Calculations on orthorhombic CdPbRb2 [No. 63] with r2SCAN shifted to the HSE06 gap + SOC yield a calculated optical absorption onset relative to Eg of 0.29 eV, a photon energy at which the direct absorption coefficient reaches 10 μm⁻¹ of 1.28 eV, a 589 nm absorption coefficient due to k-conserving transitions of 68 per μm and a photovoltaic efficiency limit of a 0.5 μm film from direct optical transitions of 9.4 %.
With r2SCAN+rVV10 shifted to the HSE06 gap, we obtain for monoclinic AgBiNaRb [No. 11] a calculated optical absorption onset relative to Eg of 0.31 eV, a photon energy at which the direct absorption coefficient reaches 10 μm⁻¹ of 1.83 eV, a 589 nm absorption coefficient due to k-conserving transitions of 24 per μm and a photovoltaic efficiency limit of a 0.5 μm film from direct optical transitions of 24.0 %.
With r2SCAN+rVV10 shifted to the HSE06 gap, we obtain for tetragonal At2Cl2Fr2Sn [No. 139] a calculated optical absorption onset relative to Eg of 0.00 eV, a photon energy at which the direct absorption coefficient reaches 10 μm⁻¹ of 3.07 eV, a 589 nm absorption coefficient due to k-conserving transitions of 3.4 per μm and a photovoltaic efficiency limit of a 0.5 μm film from direct optical transitions of 21.4 %.
Calculations on RbLiWS4 [P21/m] with r2SCAN+rVV10 shifted to the HSE06 gap yield a calculated optical absorption onset relative to Eg of 0.32 eV, a photon energy at which the direct absorption coefficient reaches 10 μm⁻¹ of 3.02 eV, a 589 nm absorption coefficient due to k-conserving transitions of 0.00 per μm and a photovoltaic efficiency limit of a 0.5 μm film from direct optical transitions of 7.3 %.